Computed values

SrPdIn (Pbcm) / r²SCAN / Im ε_inter at ħω = 3 eV 5.5 / Im ε_inter at ħω = 5 eV 4.2
Ca-Au-Sn compound Ca3Au4Sn4 (Immm, no. 71) / r²SCAN / width of the photon-energy range with hyperbolic dispersion 0.00 eV / ⟨ε2^inter⟩ (800–2500 nm) 47
yttrium silicide (Y5Si4) (Pnma, no. 62), isolated Ga solute atom / r²SCAN (remark: it replaces Si) / solution enthalpy at the solid solubility limit 0.08 eV / solute-induced volume change 2.9 Å³ per solute atom
SrGeF6 (R-3) / r²SCAN / highest LO frequency of the IR-active modes 669 cm-1
La-Ag-Ga-Al compound LaAgGa2Al (I-4m2, no. 119) / BEEF-vdW / mean atomic volume 21.1 Å³ per atom
K2CmF7 (C2/c) / r²SCAN / valence-band effective DOS at 300 K 9.7e+20 per cm³ / VB1–VB2 splitting in the spin channel of the VBM 0.00 eV / splitting between the highest spin-up and highest spin-down valence states 0.21 eV
calcium nickel nitride (P42/mmc, no. 131), double counting: following, kelvin: 600 / r2SCAN+DMFT at 600 K / proportion of states on the magnetic ions at the poorer edge of the DMFT band gap, defined as 0 if the gap is absent or set by a broad band 0.00 %
zinc-blende AlAs (F-43m) / r2SCAN shifted to the HSE06 gap / static refractive index n(0) 2.84 / high-frequency relative permittivity 8.08 / refractive index at a wavelength of 589 nm 3.09 / photon energy hν at the 1 per micron onset of direct absorption 2.92 eV / computed energy difference ΔE (absorption onset minus band gap) 0.82 eV / photon energy hν at the 10 per micron onset of direct absorption 3.70 eV [observed: refractive index 2.98 (at 870 nm), electronic permittivity 8.16 (zincblende)]
ordered In0.25Ga0.75N (P-43m, no. 215) / r²SCAN (remark: signs depend on the cell's orientation) / clamped-ion electro-optic coefficient r41 -0.16 pm/V
RhIrBi6 (C2/m), 193Ir Mössbauer spectrum / r2SCAN+rVV10 / Ir isomer shift relative to Ir metal -0.58 mm/s
chromium nitride (Cr3N2) (R-3c, no. 167), (01-12) facet, top layer Cr, then N / r²SCAN / isotropic part of the surface stress tensor (positive for tension) 1.1 N/m
cadmium tin telluride (CdSnTe2) (P3m1, no. 156) / r2SCAN+rVV10 / ρ 5.95 g cm⁻³ / energy above the lowest-energy combination of other phases 46 meV atom⁻¹ / energy of cohesion 2.80 eV atom⁻¹
InCuOS (R-3m, no. 166) / MACE-MPA-0 (machine-learned potential) / ΔEf -0.82 eV atom⁻¹
RbSr(BH4)3 (Pna21, no. 33) / r²SCAN / E_hull 0.0 meV atom⁻¹ / energy of cohesion 3.33 eV atom⁻¹ / ρ 1.89 g cm⁻³
Na2Rh2GeSe6 (C2/m, no. 12) / r²SCAN / electron effective mass me* along the b direction 0.87 m_e / electron mass 13° off the [10−1] direction 1.0 m_e / electron mass 6° off the [101] direction 2.0 m_e
ordered Ba0.5Ca0.5 (P4/nmm, no. 129) / r²SCAN / ρλ along the worst axis 61.6 ×10⁻¹⁶ Ω m²